zinc-blende ZnSe in F-43m
functional: HSE06
total magnetic moment: 0.00 μB/formula unit